First-principles data

- orthorhombic FeSe2, T = 300 K: r²SCAN frequency at which the normalised accumulated lattice thermal conductivity reaches 50% 116 1/cm, frequency at which the normalised accumulated lattice thermal conductivity reaches 90% 200 1/cm
- Zn2Sn3O8 (C2/m), at 600 K: r²SCAN median MFP of heat-carrying phonons 68 nm, median vg of heat-carrying phonons 3.2 km/s, median relaxation time of heat-carrying phonons 18 ps
- Mg3Ag2In (P4/mmm): r²SCAN unscreened intraband plasma energy 7.78 eV, lowest unscreened intraband plasma energy over electric-field directions 7.62 eV, lowest plasmon frequency 9.91 eV, plasmonic FOM (−Re ε/Im ε) at 633 nm 1.8, solar absorptance at zero transmittance 16 %, visible transmittance T_vis at a film thickness of 10 nm 23 %
- Er3GaNiS7 (#173): r²SCAN (remark: 4f levels left out) hull distance 14 meV atom⁻¹, mass density 5.95 g/cm³, net non-4f magnetic moment 0.00 μB per formula unit
- InLaMg11 (#12): r²SCAN average net Bader charge per La atom 1.12 e, average net Bader charge per Mg atom 0.72 e, average net Bader charge per In atom -4.57 e
- Au5Pd6Zn (#65): r²SCAN elastic constant C11 250 GPa, elastic constant C12 80.8 GPa, elastic constant C13 160 GPa, elastic constant C22 251 GPa, elastic constant C23 157 GPa, elastic constant C33 174 GPa
- Gd5O12Ru2 (#12): r²SCAN largest site-resolved magnetic moment 6.86 μ_B, saturation magnetization 0.00 T, lowest energy among non-FM spin configurations, referenced to FM -11 meV per magnetic atom
- Cl8CuNa6 (#139): r²SCAN closest Cu–Cl contact distance 2.30 Å, closest Na–Cl contact distance 2.76 Å
- Pd8GaGe2 (Immm), (001) surface, 11.6 Å film: GGA-PBEsol surface energy 1.61 J/m²
- CdI2-type I2V: r2SCAN+U+rVV10 hull distance 0.0 meV atom⁻¹, mass density 5.18 g/cm³, spin-orbit-corrected formation energy per atom -0.755 eV/atom [expt.: density 5.26 g/cm³, formation enthalpy -263.8 kJ/mol, or -0.9114 eV/atom (298 K)]
- Ta0.63Si0.37O2.315 glass: r2SCAN+rVV10 (remark: a learned potential made the glass) ρ 5.734 g/cm³, Young modulus 80.330 GPa, mean cationic coordination number ⟨CN⟩ 4.910, average bond distance 1.843 Å, energy of formation -2.998 eV/atom
- La3InO6 (Cmc21): HSE calculated lowest direct bandgap 4.41 eV, calculated fundamental gap including spin–orbit effects 4.24 eV
- ordered LaSe1.75S0.25 (#1): r2SCAN+rVV10 hull distance 4 meV atom⁻¹, cohesive energy of the solid 5.30 eV/atom, mass density 6.18 g/cm³
- Ba2TaSe2S2 (I4/mmm): r2SCAN+rVV10 Ta-projected spin moment magnitude from a calculation with spin-orbit coupling 0.27 μ_B
- brannerite-type MgO6V2: r2SCAN+rVV10 elastic constant C11 122 GPa, elastic constant C12 42.3 GPa, elastic constant C13 14.8 GPa, elastic constant C22 215 GPa, elastic constant C23 46.5 GPa, elastic constant C33 33.7 GPa
- AgPdZr4 (#123): r²SCAN elastic constant C11 190 GPa, elastic constant C12 64.6 GPa, elastic constant C13 104 GPa, elastic constant C33 136 GPa, elastic constant C44 67.0 GPa, elastic constant C66 39.9 GPa
- CoPt3 (Pm-3m): r²SCAN mean linear expansion coefficient α at 100 K 7.1 ×10⁻⁶ K⁻¹, mean linear expansion coefficient α at 200 K 9.1 ×10⁻⁶ K⁻¹, mean linear expansion coefficient α at room temperature 9.5 ×10⁻⁶ K⁻¹, mean linear expansion coefficient α at 400 K 9.7 ×10⁻⁶ K⁻¹, mean linear expansion coefficient α at 500 K 9.8 ×10⁻⁶ K⁻¹, mean linear expansion coefficient α at 700 K 9.9 ×10⁻⁶ K⁻¹
- GaIrMg2 (#225): r²SCAN net magnetization 0.00 μB/atom
- La2Ni5Ga3 (Ibam): r²SCAN mean Bader atomic volume of lanthanum 20.8 Å^3, mean Bader atomic volume of nickel 15.6 Å^3, mean Bader atomic volume of gallium 15.9 Å^3
- C12H18NiO4 (#2): r2SCAN+rVV10 conduction-band density-of-states effective mass 17 mₑ, electron effective density of states (Nc) at room temperature 1.7e+21 cm⁻³, energy separation between the two lowest conduction bands 0.34 eV, effective mass of holes 3.9 mₑ, density-of-states mass md* for holes 5.6 mₑ, VB effective density of states at room temperature 3.3e+20 cm⁻³
- Ca8In3 (#2): r²SCAN mass density 3.01 g/cm³
- beta-BaHfO8P2: SCAN energy at which optical absorption first reaches 10 per micrometre 5.979 eV, 589 nm reflectivity 7.008 %, real refractive index (589 nm) 1.720, imaginary refractive index (589 nm) 0.000, real refractive index (193 nm) 2.170, imaginary refractive index (193 nm) 0.477
- stannite-type Cu2SiTe4Zn, substitutional Li impurity at the Zn site, defect formation energy minimized over growth conditions: r2SCAN+rVV10 with HSE06 band edges formation energy at the VBM for charge state 0 0.42 eV, formation energy at the VBM for charge state -1 0.46 eV
- C6H6BFO2 (#14): rVV10 (remark: doubtful: two programs disagree under rVV10) directional harmonic mean hole mass ⟨1/mh*⟩⁻¹ 6.081 mₑ